compound; symmetry; method; result
hexagonal Sn₂Al₄Ca₃; P6̄2m, hexagonal; r2SCAN+rVV10; "volume of the conventional unit cell (Z = 1) 213.0 Å³; volume per atom 23.66 Å³"
monoclinic MoW₂VSi₈; P2/m, monoclinic; DFT (PBE); cell volume (Z = 1) 162.1 Å³